Computed values

orthorhombic calcium metaplumbate was studied in r²SCAN, where its nearest neighbours (Pb–O) equals 2.17 Å and its nearest neighbours (Ca–O) equals 2.33 Å.
Within r²SCAN, FeRuP2 in #11 is found to have a nearest neighbours (Fe–P) of 2.23 Å and a nearest neighbours (Ru–P) of 2.34 Å.
Tl2RhNp3O12 in P1 was studied in r²SCAN, where its nearest neighbours (Rh–O) equals 1.91 Å, its nearest neighbours (Np–O) equals 1.92 Å and its nearest neighbours (Tl–O) equals 2.68 Å.
Within r²SCAN, LaMnAl4 in #63 is found to have a nearest neighbours (Mn–Al) of 2.48 Å, a nearest neighbours (Al–Al) of 2.59 Å and a nearest neighbours (La–Al) of 3.16 Å.
Within r2SCAN+rVV10, CsLiPuCl6 in #163 is found to have a nearest neighbours (Li–Cl) of 2.56 Å, a nearest neighbours (Pu–Cl) of 2.60 Å and a nearest neighbours (Cs–Cl) of 3.42 Å.
Cu2FeSn3S8 in #166 was studied in r²SCAN, where its nearest neighbours (Cu–S) equals 2.30 Å, its nearest neighbours (Fe–S) equals 2.50 Å and its nearest neighbours (Sn–S) equals 2.57 Å.
Ba3Zn6Si4TeO20 in #12 was studied in r²SCAN, where its nearest neighbours (Si–O) equals 1.61 Å, its nearest neighbours (Te–O) equals 1.89 Å, its nearest neighbours (Zn–O) equals 1.93 Å and its nearest neighbours (Ba–O) equals 2.53 Å.
Within r²SCAN, YRh4CuSn2 in R-3m is found to have a nearest neighbours (Rh–Cu) of 2.58 Å, a nearest neighbours (Rh–Sn) of 2.66 Å and a nearest neighbours (Y–Rh) of 2.85 Å.
Within r²SCAN, CaIrGe3 in #107 is found to have a nearest neighbours (Ir–Ge) of 2.37 Å and a nearest neighbours (Ca–Ge) of 3.24 Å.
MnSnSb2O8 in #65 was studied in r2SCAN+U, where its nearest neighbours (Sb–O) equals 1.95 Å, its nearest neighbours (Sn–O) equals 2.03 Å and its nearest neighbours (Mn–O) equals 2.12 Å.
Within r2SCAN+rVV10, K2PbBr6 in P21/c is found to have a nearest neighbours (Pb–Br) of 2.71 Å and a nearest neighbours (K–Br) of 3.29 Å.
hafnium dichloride in #11 was studied in r2SCAN+rVV10, where its nearest neighbours (Hf–Cl) equals 2.59 Å.
NaCl-type protactinium nitride was studied in r²SCAN, where its nearest neighbours (Pa–N) equals 2.47 Å.
Rb2Fe2I7 in #8 was studied in r2SCAN+U+rVV10, where its nearest neighbours (Fe–I) equals 2.56 Å and its nearest neighbours (Rb–I) equals 3.70 Å.
YAlTe2 in #6 was studied in r2SCAN+rVV10, where its nearest neighbours (Al–Te) equals 2.67 Å and its nearest neighbours (Y–Al) equals 3.11 Å.
Fe2InBr6Cl2 in #1 was studied in r2SCAN+U+rVV10, where its nearest neighbours (Fe–Cl) equals 2.13 Å, its nearest neighbours (Fe–Br) equals 2.40 Å and its nearest neighbours (In–Br) equals 2.60 Å.
Rh3AuAl4 in P4/mmm was studied in r²SCAN, where its nearest neighbours (Rh–Al) equals 2.57 Å and its nearest neighbours (Au–Al) equals 2.77 Å.
K2AgTaTe4 in #70 was studied in r2SCAN+rVV10, where its nearest neighbours (Ta–Te) equals 2.62 Å, its nearest neighbours (Ag–Te) equals 2.79 Å and its nearest neighbours (K–Te) equals 3.64 Å.
CaSc3S4 in #65 was studied in r²SCAN, where its nearest neighbours (Sc–S) equals 2.59 Å and its nearest neighbours (Ca–S) equals 2.71 Å.
Within r2SCAN+U+rVV10, AgCoCl3 in #15 is found to have a nearest neighbours (Co–Cl) of 2.25 Å and a nearest neighbours (Ag–Cl) of 2.62 Å.
Within r2SCAN+U, LaNiNpO6 in #163 is found to have a nearest neighbours (Np–O) of 2.01 Å, a nearest neighbours (Ni–O) of 2.07 Å and a nearest neighbours (La–O) of 2.44 Å.
Y2ScPt2In3 in #38 was studied in r²SCAN, where its nearest neighbours (Sc–Pt) equals 2.81 Å, its nearest neighbours (Pt–In) equals 2.93 Å and its nearest neighbours (Y–Pt) equals 2.93 Å.
AgCrOF4 in #2 was studied in r2SCAN+U, where its nearest neighbours (Cr–O) equals 1.78 Å, its nearest neighbours (Cr–F) equals 1.87 Å and its nearest neighbours (Ag–F) equals 2.10 Å.
Y(HSO4)3·H2O in P-1 was studied in r²SCAN, where its nearest neighbours (H–O) equals 0.97 Å, its nearest neighbours (S–O) equals 1.45 Å and its nearest neighbours (Y–O) equals 2.30 Å.